{"formula": "P3121 GeO2(10-10) on Fm-3m Li2O(111)", "xc": "r²SCAN+rVV10", "shortest interatomic distance across the interface [angstrom]": 1.71}
{"formula": "cubic HoTl (110) deposited on tetragonal TlSe (211)", "xc": "r²SCAN+rVV10", "shortest interatomic distance across the interface [angstrom]": 2.67, "interfacial dipole shift [eV]": -0.512}
{"formula": "α2-Ti3Al (10-10) deposited on rhombohedral Bi2Se3 (0001)", "xc": "r²SCAN+rVV10", "shortest interatomic distance across the interface [angstrom]": 2.43, "interfacial dipole shift [eV]": -1.96}
{"formula": "SiO2 (001) (P41212) deposited on orthorhombic Ba2ZnSb2 (010)", "xc": "r²SCAN+rVV10", "shortest interatomic distance across the interface [angstrom]": 2.52}
{"formula": "SiO2 (100) (I-42d) deposited on M-LiTa3O8 (110)", "xc": "r²SCAN+rVV10", "shortest interatomic distance across the interface [angstrom]": 1.66}
{"formula": "P63/mmc Cr2AlC(0001) on P4/nmm NdSF(001)", "xc": "r²SCAN+rVV10", "shortest interatomic distance across the interface [angstrom]": 2.28, "interfacial dipole shift [eV]": 0.04}
{"formula": "hexagonal Ti (10-11) deposited on rock-salt LiF (100)", "xc": "r²SCAN+rVV10", "shortest interatomic distance across the interface [angstrom]": 2.12, "interfacial dipole shift [eV]": 2.10}
{"formula": "fcc Au (111) deposited on monoclinic Ga4GeO8 (20-1)", "xc": "r²SCAN+rVV10", "shortest interatomic distance across the interface [angstrom]": 2.37, "interfacial dipole shift [eV]": -0.625}